Simulation summary

Sc2MoC2 in C2/c was studied in r2SCAN, where its principal EFG component V_zz at the Mo site equals -11.6 ×10²¹ V/m², its asymmetry parameter of the electric field gradient at Mo equals 0.41, its absolute value of eQV_zz/h at the molybdenum nucleus equals 6.19 MHz, its frequency of the uppermost Mo NQR line equals 1.80 MHz, its principal EFG component V_zz at the C site equals 1.10 ×10²¹ V/m² and its asymmetry parameter of the electric field gradient at C equals 0.77. RaCo2(PO4)2·H2O in C2 was studied in r2SCAN+U, where its principal EFG component V_zz at the Ra site equals 12.1 ×10²¹ V/m², its asymmetry parameter of the electric field gradient at Ra equals 0.85, its principal EFG component V_zz at the Co site equals -7.70 ×10²¹ V/m², its asymmetry parameter of the electric field gradient at Co equals 0.26, its absolute value of eQV_zz/h at the cobalt nucleus equals 78.2 MHz and its frequency of the uppermost Co NQR line equals 16.6 MHz. Within r2SCAN+rVV10, Ta2S8At in I422 is found to have a principal EFG component V_zz at the At site of -45.4 ×10²¹ V/m² and an asymmetry parameter of the electric field gradient at At of 0.00. Within r2SCAN+rVV10, Cs3PbIn3Br8 in R-3m is found to have a principal EFG component V_zz at the In site of 1.66 ×10²¹ V/m², an asymmetry parameter of the electric field gradient at In of 0.16, an absolute value of eQV_zz/h at the indium nucleus of 31.1 MHz and a frequency of the uppermost In NQR line of 5.17 MHz. SrAgIn2 in R-3m was studied in r2SCAN, where its principal EFG component V_zz at the Sr site equals -0.23 ×10²¹ V/m², its asymmetry parameter of the electric field gradient at Sr equals 0.00, its absolute value of eQV_zz/h at the strontium nucleus equals 1.70 MHz, its frequency of the uppermost Sr NQR line equals 0.283 MHz, its principal EFG component V_zz at the Ag site equals 7.18 ×10²¹ V/m² and its asymmetry parameter of the electric field gradient at Ag equals 0.00. Within r2SCAN, ErCu4Au in F-43m is found to have a principal EFG component V_zz at the Er site of 0.00 ×10²¹ V/m², a principal EFG component V_zz at the Cu site of -3.81 ×10²¹ V/m², an asymmetry parameter of the electric field gradient at Cu of 0.00, an absolute value of eQV_zz/h at the copper nucleus of 20.2 MHz, a frequency of the uppermost Cu NQR line of 10.1 MHz and a principal EFG component V_zz at the Au site of 0.00 ×10²¹ V/m². Within r2SCAN, BaMg2PdGa in P4/mmm is found to have a principal EFG component V_zz at the Pd site of -4.10 ×10²¹ V/m² and an asymmetry parameter of the electric field gradient at Pd of 0.00. Within r2SCAN+rVV10, Y2CuScTe5 in Cmc21 is found to have a principal EFG component V_zz at the Cu site of 3.45 ×10²¹ V/m², an asymmetry parameter of the electric field gradient at Cu of 0.01, an absolute value of eQV_zz/h at the copper nucleus of 18.4 MHz, a frequency of the uppermost Cu NQR line of 9.18 MHz, a principal EFG component V_zz at the Sc site of -1.38 ×10²¹ V/m² and an asymmetry parameter of the electric field gradient at Sc of 0.29. Within r2SCAN, V8C3N2 in C2/m is found to have a principal EFG component V_zz at the N site of -0.49 ×10²¹ V/m², an asymmetry parameter of the electric field gradient at N of 0.81, an absolute value of eQV_zz/h at the nitrogen nucleus of 0.244 MHz and a frequency of the uppermost N NQR line of 0.233 MHz. Ca3MnSc3Se8 in R-3m was studied in r2SCAN, where its principal EFG component V_zz at the Ca site equals 0.65 ×10²¹ V/m², its asymmetry parameter of the electric field gradient at Ca equals 0.69, its absolute value of eQV_zz/h at the calcium nucleus equals 0.643 MHz, its frequency of the uppermost Ca NQR line equals 0.131 MHz, its principal EFG component V_zz at the Mn site equals 0.31 ×10²¹ V/m² and its asymmetry parameter of the electric field gradient at Mn equals 0.00. Within r2SCAN+rVV10, Nb2SeS3 in R-3m is found to have a principal EFG component V_zz at the Se site of -3.44 ×10²¹ V/m², an asymmetry parameter of the electric field gradient at Se of 0.00, a principal EFG component V_zz at the S site of -1.64 ×10²¹ V/m², an asymmetry parameter of the electric field gradient at S of 0.48, an absolute value of eQV_zz/h at the sulfur nucleus of 2.76 MHz and a frequency of the uppermost S NQR line of 1.43 MHz. Zr2Ir5Al in Pbam was studied in r2SCAN, where its principal EFG component V_zz at the Zr site equals 1.39 ×10²¹ V/m², its asymmetry parameter of the electric field gradient at Zr equals 0.57, its absolute value of eQV_zz/h at the zirconium nucleus equals 5.91 MHz, its frequency of the uppermost Zr NQR line equals 1.68 MHz, its principal EFG component V_zz at the Al site equals -1.77 ×10²¹ V/m² and its asymmetry parameter of the electric field gradient at Al equals 0.62.